First-principles data

ordered Si₀.₅Ge₀.₅ (P3̄m1) ([0001] axis strained uniaxially by +2.4%) was studied in r²SCAN, where its computed E_g^dir equals 0.430 eV.
Within r2SCAN+rVV10, Al₂C₃Th₂ (Pnnm) is found to have a computed energy band gap of 0.00 eV.